rhombohedral Mg2Al3CrS8 [R-3m]; hybrid DFT (HSE06); Λ at κ_cum/κ_L = 0.5 (HSE06 phonon BTE, 300 K): 89.4 nm; four-phonon scattering rate normalized to the total rate for heat-carrying phonons at 300 K (BTE at the HSE06 level): 4.1 %
triclinic Li4Fe2WTeO12 [P1]; r2SCAN+U; energy separation to the next valence band of the same spin: 0.06 eV
orthorhombic Cu2ZnSiTe2Se2 [Fmm2], (111) surface plane, a half-occupied layer of Zn termination above Se, from the bulk band edges; DFT (r2SCAN); E_vac − E_VBM: 5.0 eV
trigonal In4Sb2Se9 [P-3c1]; perturbation theory (r2SCAN); ε_∞ used in AMSET: 13.7
Sc3CoNi [Pmmn]; DFT (r2SCAN); ρλ along the worst axis: 108 ×10⁻¹⁶ Ω m²
LaBiIn2Te4 [P2/m]; r2SCAN+rVV10; bulk elastic modulus: 31 GPa
cubic barium yttrium tantalate (Ba2YTaO6) [Fm-3m]; DFT (r2SCAN); elastic stiffness C11: 302 GPa; elastic stiffness C12: 75.3 GPa; elastic stiffness C44: 73.6 GPa
orthorhombic BaNb2Co2As4 [Pmna]; DFT (r2SCAN); volumetric mass density: 5.99 g/cm³; ΔE vs. competing phases: 86 meV atom⁻¹; atomisation energy per atom: 4.60 eV per atom; total DOS at the Fermi energy: 0.24 per eV per atom
orthorhombic NbTcCo [Imma]; DFT (r2SCAN); E_form: -0.1 eV per atom
orthorhombic InGa2AsSe3 [Pmm2]; r2SCAN+rVV10; shear modulus G: 21 GPa; Young modulus: 54 GPa
orthorhombic Sn3Bi [Immm]; r2SCAN+rVV10; ρλ along the worst axis: 9.30 ×10⁻¹⁶ Ω m²
orthorhombic BaSr2SnSe4 [Imma]; r2SCAN+rVV10; minimum Sr–Se interatomic distance: 3.09 Å; minimum Sn–Se interatomic distance: 3.12 Å; minimum Ba–Se interatomic distance: 3.21 Å
orthorhombic Y3MgCu3 [Cmcm]; DFT (r2SCAN); magnesium electric field gradient (V_zz): 1.50 ×10²¹ V/m²; EFG asymmetry parameter η at the Mg site: 0.36; abs(C_Q) for Mg: 7.21 MHz; position of the highest-frequency peak in the magnesium NQR spectrum: 2.11 MHz
triclinic C9H10N4O3 [P-1]; r2SCAN+rVV10; minimum C–C interatomic distance: 1.38 Å
La2MgCu2 [P4/mbm]; DFT (r2SCAN); abs(C_Q) for Mg: 3.11 MHz; position of the highest-frequency peak in the magnesium NQR spectrum: 0.934 MHz; copper electric field gradient (V_zz): 4.82 ×10²¹ V/m²; EFG asymmetry parameter η at the Cu site: 0.37; abs(C_Q) for Cu: 25.6 MHz; position of the highest-frequency peak in the copper NQR spectrum: 13.1 MHz
Be_Ge or Be_Si at the Ge/Si(001) interface, sheet concentration of 0.84×10¹⁴ atoms/cm²; DFT (r2SCAN); dopant segregation energy (interface minus Si bulk): -1.15 eV; dopant segregation energy (interface minus Ge bulk): 0.23 eV
orthorhombic LaNiAl4 [Cmcm]; DFT (r2SCAN); mean Bader charge on lanthanum atoms: 1.19 e; mean Bader charge on nickel atoms: -3.37 e; mean Bader charge on aluminum atoms: 0.55 e
C2/c Y2SiO5(11-1) on Fm-3m Rh(111); r2SCAN+rVV10 (remark: this method missed its lab check); static relative permittivity of the film normal to the interface: 11.5
Ba2InTaO6 [Fm-3m], (210) surface; DFT (r2SCAN); specific surface energy: 1.4 J/m²
rhombohedral ordered Hf0.75Zr0.25S2 [R-3m], interstitial Hf; r2SCAN+rVV10 with HSE06 band edges (remark: further charges may be stable); unpaired-electron count n_unp at a net charge of +4: 0.00; unpaired-electron count n_unp at a net charge of +3: 1; unpaired-electron count n_unp at a net charge of +2: 2; unpaired-electron count n_unp at a net charge of 0: 2; unpaired-electron count n_unp at a net charge of -1: 1
orthorhombic Cr2Ir3B5 [Imm2]; DFT (r2SCAN); logarithmic volume derivative of the magnetic moment: 4.57; bulk modulus B: 261 GPa
Mg2Ir5SnB2 [P4/mbm]; DFT (r2SCAN); mean interband ε″ (800–2500 nm): 25
tetragonal CrMnFe [I4mm]; DFT (r2SCAN); abs(C_Q) for Mn: 11.1 MHz; position of the highest-frequency peak in the manganese NQR spectrum: 3.34 MHz; iron electric field gradient (V_zz): -1.89 ×10²¹ V/m²; EFG asymmetry parameter η at the Fe site: 0.00
monoclinic Ta2SnO6 [C2/m], (110) surface plane, 3.5 Å thin film; HISS+SOC (remark: doubtful: the cell's symmetry or starting geometry may have kept it from a lower structure); E_vac − E_VBM: 7.5 eV
Li4Y3NpTe8 [R-3m]; r2SCAN+rVV10; magnetic moment per atom: 0.2 μB per atom
tetragonal Ti2Fe2Co2SnGe [P-4m2], double counting: fixed, bands: pbesol, kelvin: 600; PBEsol+DMFT at 600 K with a fixed double counting; share of the density of states projected onto magnetic ions at the poorer gap edge in dynamical mean-field theory (0 if there is no gap or a wide band sets it): 0.00 %
tetragonal SrCu2O4 [I4_1/a], Sr monovacancy, host decomposition products as atomic reservoirs; r2SCAN with HSE06 band edges (remark: further charges may be stable); formation energy (charge +2, Fermi level at VBM): 3.82 eV; formation energy (charge 0, Fermi level at VBM): 5.36 eV; formation energy (charge -2, Fermi level at VBM): 7.86 eV
rhombohedral SrAg2PbCl6 [R-3]; r2SCAN+rVV10; formation energy relative to the convex hull: 73 meV atom⁻¹; atomisation energy per atom: 3.44 eV per atom; volumetric mass density: 4.23 g/cm³; SOC-corrected formation energy: -1.481 eV per atom
monoclinic monocalcium gallate (CaGa2O4) [P2_1/c], Ga on the Ca site, 4e (0.46, 0.24, 0.15); r2SCAN with HSE06 band edges (remark: further charges may be stable); (1+/1-) CTL above the VBM: 3.98 eV; (1+/1-) CTL below the CBM: 0.90 eV
tetragonal Ba5Ag2In [I4/mcm]; DFT (r2SCAN); N(E_F): 0.80 per eV per atom
monoclinic KSbI4 [C2/m], (100)-plane biaxial strain: +0.75%; GW (G0W0@HSE06); calculated band gap E_g: 2.8 eV
NaCaAs [Pnma]; DFT (r2SCAN); formation energy relative to the convex hull: 23 meV atom⁻¹; atomisation energy per atom: 3.05 eV per atom; volumetric mass density: 3.13 g/cm³